Zr2TiPd4Sb4 (I-42m) was studied in r²SCAN, where its bulk elastic modulus equals 113 GPa. Dy2Pd3ZnSi4 (P-4m2) was studied in MACE-MPA-0 (machine-learned potential), where its bulk elastic modulus equals 122 GPa. Sc2HfN3 (P-3m1) was studied in r²SCAN, where its bulk elastic modulus equals 232 GPa. Within r²SCAN, NbPt6Ag (P4/mmm) is found to have a bulk elastic modulus of 240 GPa. TlCo3O6 (C2/m) was studied in r²SCAN+U, where its bulk elastic modulus equals 140 GPa. Y2Au (Pnma) was studied in r²SCAN, where its bulk elastic modulus equals 67 GPa. Within PET-MAD-S 1.6 (machine-learned potential), CsKGaInCl6 (R3) is found to have a bulk elastic modulus of 18 GPa. Within r²SCAN, Sc3Ir2In (P4/mmm) is found to have a bulk elastic modulus of 113 GPa. Within r²SCAN+rVV10, Ge2SiSe6 (C2/c) is found to have a bulk elastic modulus of 23 GPa. SrAc2MoO6 (P2_1/c) was studied in r²SCAN, where its bulk elastic modulus equals 130 GPa. ScAgZn4 (P6_3mc) was studied in r²SCAN, where its bulk elastic modulus equals 95 GPa. LiSr2AgP2 (P-6m2) (on the lattice of LiBa2AgP2) was studied in AM05, where its bulk elastic modulus equals 32 GPa.